According to HSE12s+SOC, PtPd2Au (space group P4/mmm) has a unit cell volume (4 atoms) of 61.98 Å³.

According to r2SCAN+rVV10, MnNH (space group P4/nmm) has a unit cell volume (6 atoms) of 59.58 Å³.

At the HSE level, Sc3ZrCu2 (space group P4/mmm) shows a volume of the conventional unit cell of 117.7 Å³ and a number of atoms in the cell of 6.

According to r2SCAN+U, MnSnF4 (space group C2/c) has a volume of the conventional unit cell of 352.3 Å³, a number of formula units Z of 4 and a volume per atom of 14.68 Å³.

According to r²SCAN, dibarium ferrite (space group P4/mmm) (remark: not the ground state) has a unit-cell volume (9 atoms) of 128.3 Å³.

At the HSE level, Hg3BeS4 (space group I-42m) shows a cell volume V (Z = 2) of 357.4 Å³.

According to vdW-DF3-opt2, lithium hexafluorohafnate (space group P-31m) has a unit-cell volume (9 atoms) of 98.69 Å³.

At the r²SCAN level, InGaN2 (space group Cm) shows a cell volume V of 214.0 Å³, a number of formula units Z of 4 and a volume per atom of 13.38 Å³.

At the GGA-PBEsol level, Cu2AlTlSe4 (space group I-4) shows a conventional cell volume of 370.2 Å³, a number of formula units Z of 2 and a volume per atom of 23.14 Å³.

At the SevenNet-l3i5+D3(BJ) (machine-learned potential) level, Tl3InSc4O8 (space group Pm) shows a conventional cell volume (Z = 1) of 286.7 Å³.

According to MACE-MPA-0 (machine-learned potential), MgSc3 (space group Imm2) has a cell volume V of 193.3 Å³, a number of formula units Z of 2 and a volume per atom of 24.16 Å³.

At the GGA-PBEsol level, V2Cu3Ir3 (space group P-6m2) shows a unit cell volume (Z = 1) of 102.6 Å³.

According to PET-OMat-S (machine-learned potential), Mg5S3Se2 (space group Immm) has a unit cell volume of 380.8 Å³ and a number of formula units Z of 2.

According to PET-OMat-S (machine-learned potential), TaTiSi2 (space group R-3m) has a unit-cell volume (hexagonal axes) of 201.2 Å³ and a number of formula units Z of 3.

According to r2SCANh, potassium trichloride (space group R-3m) has a cell volume (hexagonal axes) of 464.8 Å³ and a number of formula units Z of 3.

According to HSE, Y2Cu2TeSe3 (space group Cm) has a cell volume V of 398.7 Å³ and a number of formula units Z of 2.

At the rev-vdW-DF2 level, RbPb2Br5 (space group I4/mcm) shows a unit cell volume (Z = 4) of 1025 Å³ and a volume per atom of 32.04 Å³.

At the r²SCAN level, TiTaAl2 (space group I4/mmm) shows a unit cell volume of 129.7 Å³, a number of formula units Z of 2 and a volume per atom of 16.21 Å³.

According to PET-OMAD-S (machine-learned potential), CaCdV2O7 (space group C2) has a unit cell volume of 313.6 Å³, a number of atoms in the cell of 22 and a volume per atom of 14.25 Å³.

At the GGA-PBEsol level, Cr3PtN (space group Pm-3m) (remark: not the ground state; doubtful) shows a volume of the conventional unit cell (Z = 1) of 54.37 Å³ and a volume per atom of 10.87 Å³.

According to PET-OMat-S (machine-learned potential), In3Al3As4Sb2 (space group Cm) has a unit cell volume (24 atoms) of 686.6 Å³.

According to r2SCAN+rVV10, Ge3Si5 (space group Pmma) has a unit cell volume of 335.2 Å³, a number of formula units Z of 2 and a volume per atom of 20.95 Å³.

According to HSE, SrLiP (space group P-6m2) has a unit cell volume (Z = 1) of 67.02 Å³ and a volume per atom of 22.34 Å³.

According to GGA-PBEsol, NiCr2S4 (space group Fd-3m) (remark: doubtful) has a unit-cell volume of 869.5 Å³ and a number of formula units Z of 8.